Calculated properties

Calculations on orthorhombic Ru₃LaSi₂ (#74) with r2SCAN meta-GGA yield a formation energy of -0.7 eV per atom.
Calculations on defect chalcopyrite Ga₂CdS₄ with r2SCAN meta-GGA yield an electronic permittivity of 5.43. In the lab, it shows an electronic permittivity of 6.2 (along c, 300 K).
Calculations on monoclinic CuLuTe₂ (#10) with HSE06 hybrid DFT yield a computed least direct gap of 1.16 eV.
With r2SCAN meta-GGA, we obtain for trigonal Zn₂SrAs₂ (#164) a density of 5.47 g/cm³, an energy above competing phases of -91 meV/atom and a cohesive energy of 2.91 eV/atom.
With r2SCAN meta-GGA, we obtain for Ac3AlO6 (Cmc21) a volume of 17 Å³ per atom.
Calculations on HfSnSe4 (I-4) with DFT (PBEsol) yield a computed smallest direct gap of 1.121 eV.
Calculations on hexagonal Re₄Ti₃Si₂ (#174) with r2SCAN meta-GGA yield a density of 11.78 g/cm³, an energy above competing phases of 230 meV/atom, a cohesive energy of 6.36 eV/atom and a states at Fermi level of 1.05 per eV per atom.
With r2SCAN meta-GGA, we obtain for orthorhombic PtY₂Ge₆ (#38) a magnetic moment of 0.0 μB per atom.
Calculations on trigonal MgB₄N₄ (#164) with DFT (PBE) yield a bulk modulus of 283 GPa.
Calculations on monoclinic VCl₃ (#15) with r2SCAN+U yield a formation energy of -1.5 eV per atom. As measured, VCl3 (R-3) has a formation enthalpy of -143 kcal/mol (298 K).
With r2SCAN+rVV10, we obtain for rhombohedral SnZr₂BaO₆ (#160) a Fröhlich coupling α of the electrons of 2.77, a binding of the electrons' large polaron of 181.3 meV, a Fröhlich coupling α of the holes of 4.43, a binding of the holes' large polaron of 297.6 meV, a static permittivity behind the polarons of 41.9 and a mean energy of the longitudinal polar phonons of 63 meV.
Calculations on rhombohedral ZrVO₇P (#148) with r2SCAN meta-GGA yield a density of 3.04 g/cm³, an energy above competing phases of -3 meV/atom and a cohesive energy of 6.24 eV/atom.